Calculated properties

compound  space group  functional  hyperbolic window width [eV]  interband ε_2 averaged over 800–2500 nm
Ba3Ru2O7  I4/mmm  r2SCAN meta-GGA  0.41  5.5
tetragonal Pt₂HfCa  #123  r2SCAN meta-GGA  0.00  30
tetragonal Zn₈Ir₄La  #139  r2SCAN meta-GGA  0.00  45
monoclinic PtPd₂Te₄  #12  r2SCAN meta-GGA  0.00  54
Mg2Ga5  C2/m  r2SCAN meta-GGA  0.00  97
trigonal ordered Sr₀.₅Ca₀.₅NiAs  #164  r2SCAN meta-GGA  0.37  14
orthorhombic Sn₃Mg₄  #71  r2SCAN meta-GGA  0.00  42
orthorhombic AlWNb₆  #38  r2SCAN meta-GGA  0.00  64
HfGa2Al6  C2/m  r2SCAN meta-GGA  0.00  74
orthorhombic NiMo₃Ti₄  #47  r2SCAN meta-GGA  0.00  54
AgPdTe4  P2/m  r2SCAN+rVV10  0.00  57
hexagonal Sn₂Pd₆P  #189  r2SCAN meta-GGA  0.00  29
monoclinic Zn₇Au₂Cu₂  #12  r2SCAN meta-GGA  0.00  37
orthorhombic Ga₄RhNiY₂  #38  r2SCAN meta-GGA  0.00  29
La3Au4In2  C2/m  r2SCAN meta-GGA  0.00  40
Nb2PdGa  P4/mmm  r2SCAN meta-GGA  0.00  46